Simulation summary

| Formula | Space group | Theory | E_coh/V (AFQMC) [eV/Å³] |
|---|---|---|---|
| BaZn2O3 | No. 71 | derived from r2SCAN and from AFQMC on cohesion (with the RPA's size correction) | 0.3192 |
| Be3WMo2N6 | P3m1 | derived from r2SCAN and from AFQMC on cohesion (with the RPA's size correction) | 0.683 |